formula; space group; theory; result
AlVB; Cmcm, orthorhombic; r2SCAN meta-GGA; "volume of the unit cell (12 atoms) 129.8 Å³; volume per atom 10.82 Å³"
WSe3; P4/nmm, tetragonal; PET-MAD-S 1.6 (machine-learned potential); "unit cell volume 258.2 Å³; number of atoms in the cell 8"
CoMoMg; P63/mmc, hexagonal; r2SCAN meta-GGA; "cell volume 86.64 Å³; number of formula units Z 2; volume per atom 14.44 Å³"
C7H7NO2S4; P21/c; HSE06+D3; cell volume V (84 atoms) 1024 Å³
CrNb2; I4/mcm, tetragonal; MACE-MPA-0 (machine-learned potential); conventional cell volume (12 atoms) 197.6 Å³
AgAuY2; Amm2, orthorhombic; DFT (PBEsol); "unit cell volume 186.9 Å³; number of atoms in the cell 8"
ZnZrHfMg; P4mm, tetragonal; r2SCAN meta-GGA; "volume of the conventional unit cell 81.42 Å³; number of formula units Z 1"
LaPdAs; P63/mmc; DFT (PBEsol); "unit-cell volume (6 atoms) 130.4 Å³; volume per atom 21.74 Å³"
VCa2N3; C2/c, monoclinic; HSEsol; "cell volume 330.9 Å³; number of atoms in the cell 24"
ZrTeHCl; R3m, rhombohedral; r²SCAN+D3(BJ); "volume of the conventional unit cell (hexagonal axes) 239.2 Å³; number of atoms in the cell 12; volume per atom 19.94 Å³"
AgBaCl6; R-3m, rhombohedral; r2SCAN meta-GGA; "unit cell volume (hexagonal axes, 24 atoms) 625.7 Å³; volume per atom 26.07 Å³"
V3Ta2C4; C2/m, monoclinic; DFT-LDA; "cell volume (18 atoms) 184.1 Å³; volume per atom 10.23 Å³"
TiZr2Si6; C222, orthorhombic; vdW-DF2; "cell volume V 307.0 Å³; number of atoms in the cell 18; volume per atom 17.06 Å³"
AgBa2PO6; I4/m, tetragonal; HSE06 hybrid DFT; "volume of the conventional unit cell 257.4 Å³; number of atoms in the cell 20"
Cd2HgSTe2; P3m1, trigonal; DFT (PBE); "unit cell volume 197.3 Å³; number of atoms in the cell 6"
SnBaO3; R-3, rhombohedral; r2SCAN meta-GGA; volume of the conventional unit cell (hexagonal axes, 30 atoms) 486.3 Å³
PbGeSi2O8; Immm; PET-OMat-S (machine-learned potential); unit-cell volume (24 atoms) 240.6 Å³
AuCu4La; F-43m, cubic; r2SCAN meta-GGA; "unit cell volume 379.4 Å³; number of formula units Z 4"
Fe2CoNi; I-4m2; DFT (PBE); "conventional cell volume 91.51 Å³; number of formula units Z 2"
LuLiOF2; Cmcm, orthorhombic; HSE06 hybrid DFT; cell volume (Z = 4) 229.8 Å³
Al3In2N5; R-3m; DFT (PBE); "unit cell volume (hexagonal axes) 307.6 Å³; number of atoms in the cell 30"
Sn2FeDy; Cmcm, orthorhombic; DFT (PBE); "volume of the unit cell (Z = 8) 707.8 Å³; volume per atom 22.12 Å³"
ScGaK2O4; P2/m, monoclinic; DFT (PBEsol); "unit cell volume 102.1 Å³; number of atoms in the cell 8; volume per atom 12.77 Å³"
ScLiTeSe; P3m1, trigonal; r²SCAN+rVV10; "unit cell volume (4 atoms) 100.9 Å³; volume per atom 25.22 Å³"